Computed values

Crystal  Space group  Theory  FM stabilisation energy in the random-phase approximation (RPA) [meV per magnetic atom]  Superexchange interaction via one bridging anion in the random-phase approximation [meV]
monoclinic Re(NH3)2O(OH)2·2H2O  No. 14  the RPA on the spins' coupling (on r2SCAN+U's orbitals)  -578  -288.9